At the PBE level, Heusler Co2TaAl shows a unit cell volume of 211.2 Å³ and a number of atoms in the cell of 16.
At the MACE-MPA-0 (machine-learned potential) level, tetragonal Sr2RuSnO6 [P4/mmm, #123] shows a unit cell volume (10 atoms) of 133.0 Å³ and a volume per atom of 13.30 Å³.